DFT results

DFT (r2SCAN) gives Pa [I4/mmm] a C$_{11}$ of 144 GPa, a C$_{12}$ of 117 GPa, a C$_{13}$ of 37.7 GPa, a C$_{33}$ of 231 GPa, a C$_{44}$ of 70.0 GPa and a C$_{66}$ of 39.4 GPa.
DFT (r2SCAN) gives La2Pt3Zn2 [Cmcm] a nearest-neighbour Pt–Zn distance of 2.58 Å and a nearest-neighbour La–Pt distance of 3.02 Å.
PBEsol+SOC gives MgZrAuPd [F$\bar{4}$3m] a lowest zone-center optical phonon frequency (negative if imaginary) of 67.23 cm⁻¹.
DFT (r2SCAN) predicts that PrSn$_{3}$ [Pm$\bar{3}$m] has a C$_{11}$ of 75.6 GPa, a C$_{12}$ of 52.9 GPa and a C$_{44}$ of 30.8 GPa.
r²SCAN+rVV10 predicts that In$_{4}$Se$_{3}$S [P6$_{3}$mc] has an electric field gradient V$_{zz}$ at S of -6.52 ×10²¹ V/m², an asymmetry parameter of the electric field gradient at S of 0.00, a modulus of the sulfur nuclear quadrupole coupling e²Qq/h of 10.9 MHz and a highest nuclear quadrupole resonance frequency of sulfur of 5.47 MHz.
r²SCAN+U shifted to the HSE06 gap predicts that LaFe$_{2}$PaO$_{8}$ [I$\bar{4}$m2] has a long-wavelength refractive index of 2.29, an ε$_{∞}$ of 5.23, a refractive index at a wavelength of 589 nm of 2.65, a long-wavelength birefringence of 0.222, a birefringence at 589 nm of 0.389 and a direct absorption edge (α = 1 μm⁻¹) of 2.15 eV.
DFT (r2SCAN) gives the dilute limit of Ta doping in CuAu-I-type MnIr (remark: it replaces Mn; with a chemical potential of -0.91 eV for the replaced atom) an enthalpy of solution from the pure element of -1.45 eV.
HSE06+D3 gives Al$_{2}$GeSe [I$\bar{4}$2d] a volume of 22.9 A^3/atom.